Computed values

formula, space group, system, functional, remark, result, observed
Ag4NiTeO6, P-1, -, HSE06 hybrid DFT, -, calculated VBM–CBM gap 1.47 eV, -
O8P2SnSr, "P-3, No. 147", -, HSE06 hybrid DFT, -, lowest ω_opt(Γ) (< 0 if imaginary) 41.49 cm-1, -
zinc oxide, "P3m1, No. 156", -, HSE06 hybrid DFT, -, calculated VBM–CBM gap 2.46 eV, "ZnO (wurtzite, P63mc): band gap 3.2 eV"
LaZrNO2, I212121, -, r2SCAN+D3(BJ), -, formation energy per atom -3.10 eV/atom, -
CHf2Te, "P6_3/mmc, No. 194", -, DFT-LDA, -, formation energy per atom -0.96 eV/atom, -
Sc2Ni2Ge, Immm, +2% biaxial strain in the (010) plane, PET-OMAD-S (machine-learned potential), -, lowest ω_opt(Γ) (< 0 if imaginary) 99.18 cm-1, -
GeN4SnZn2, "Pmn2_1, No. 31", -, r2SCAN meta-GGA, -, bulk/shear modulus ratio 2.00; speed of longitudinal sound waves 6.65 km s⁻¹; transverse elastic wave velocity vt 3.65 km s⁻¹; Debye sound velocity vD 4.06 km s⁻¹; Debye temp. 524 K; minimum lattice thermal conductivity 1.5 W/m·K, -
BiCs2SbTe4, "Pm, No. 6", superlattice period 1 + 1, r2SCAN meta-GGA, doubtful, hole eff. mass (directional harmonic avg.) 1.182 mₑ, -
orthorhombic BaSi2, Pnma, -, r2SCAN meta-GGA, -, conduction-band effective mass 0.61 mₑ, -
K2SSe5Sn2, "P1, No. 1", -, DD-r2SCANH, -, calculated VBM–CBM gap 2.39 eV, -
CrCsF6H2, "C2/c, No. 15", -, HSE06 hybrid DFT, -, size of the largest magnetic moment inside any chromium atomic sphere 2.40 μB, -
CaNiSi2O6, C2/c, -, r2SCAN meta-GGA, -, maximum local magnetic moment 1.69 μB; spontaneous magnetization 0.00 T; energy by which FM order is favored over the best competing order -3 meV per magnetic atom, -
AlMoW3, "C2/m, No. 12", -, r2SCAN meta-GGA, -, (ρλ)_max (worst transport axis) 17.7 ×10⁻¹⁶ Ω m², -
AgRb2S4V, "Fddd, No. 70", -, r2SCAN+rVV10 shifted to the HSE06 gap, -, calculated absorption onset energy minus bandgap 0.15 eV; lowest photon energy with direct absorption coefficient α_dir ≥ 10 μm⁻¹ 2.72 eV; direct contribution to the absorption coefficient at 589 nm 0.00 per μm; theoretical maximum power conversion efficiency of a 0.5 μm thick solar cell from direct absorption 11.4 %, -
HLi3O5W, "P1, No. 1", -, r2SCAN meta-GGA, -, B0 69 GPa, -
Cl8Cu2TeTl, "P-1, No. 2", -, r2SCAN+rVV10, -, Cu local moment 0.33 μB, -